DFT results

Formula; Symmetry; Functional; Result
Mo2O6·H2O; Cm; r2SCAN; "conventional cell volume 277.2 Å³; number of formula units Z 2; volume per atom 12.60 Å³"
Cs₂AgYCl₆; No. 225; r2SCAN; volume of the unit cell (40 atoms) 1228 Å³
ordered BiSBr₀.₅I₀.₅; No. 25; rev-vdW-DF2; volume of the unit cell (6 atoms) 203.6 Å³
SnHfS₃; No. 62; PET-OMAD-S (machine-learned potential); unit cell volume (Z = 4) 457.8 Å³
orthorhombic LaInO₃; No. 62; HSE06; "volume of the conventional unit cell 279.8 Å³; number of formula units Z 4"
CdI2-type PtSe₂; -; PBE+D3(BJ); "volume of the conventional unit cell (3 atoms) 59.25 Å³; volume per atom 19.75 Å³"
C5H4; Pm; r2SCAN+rVV10; "volume of the conventional unit cell 305.1 Å³; number of formula units Z 5"
MoSi₂O₇; No. 30; r2SCAN+rVV10; "volume of the unit cell 277.6 Å³; number of formula units Z 2"
Rh2AgGe; Fm-3m; SevenNet-l3i5 (machine-learned potential); "unit cell volume 240.4 Å³; number of atoms in the cell 16"
TbRhCd₂; No. 63; r2SCAN+rVV10; volume of the unit cell (16 atoms) 331.7 Å³
Ca₃Sr₃As₄P₂; No. 189; r2SCAN; "unit cell volume 333.4 Å³; number of formula units Z 1; volume per atom 27.78 Å³"
Sr₂Mg₂CdAgSn₄; No. 21; MS-PBEl; unit cell volume (20 atoms) 551.0 Å³
La₂TaVO₈; No. 8; r2SCAN; "conventional cell volume 312.2 Å³; number of formula units Z 2; volume per atom 13.01 Å³"
BiSeI; No. 62; LDA; cell volume V (12 atoms) 367.1 Å³
TiSiC2; P3m1; PBE; "unit cell volume 47.15 Å³; number of formula units Z 1"
NaSbN2; Pna21; r2SCAN; "volume of the conventional unit cell 249.8 Å³; number of atoms in the cell 16"
LuCr₂AlO₆; No. 146; MACE-MPA-0+D3(BJ) (machine-learned potential); unit-cell volume (hexagonal axes, Z = 3) 314.4 Å³
Mo₂Ru; No. 139; PET-OMAD-S (machine-learned potential); "unit cell volume 89.14 Å³; number of atoms in the cell 6"
Bi₈Ir₇SbO₃₂; No. 1; r2SCANh; "volume of the unit cell (48 atoms) 607.7 Å³; volume per atom 12.66 Å³"
Cd₃SSeTe; No. 44; Stillinger-Weber (force field); cell volume (12 atoms) 343.7 Å³
BAlAsSb; No. 25; PBEsol; "volume of the conventional unit cell 83.95 Å³; number of atoms in the cell 4"
ReMoPSb3; Cm; r2SCAN; "cell volume V 233.1 Å³; number of formula units Z 2"
KSc₂Hf₂N₅; No. 166; r2SCAN; cell volume (hexagonal axes, 30 atoms) 385.2 Å³
CrRhSn₂; No. 164; r2SCAN; volume of the unit cell (80 atoms) 1547 Å³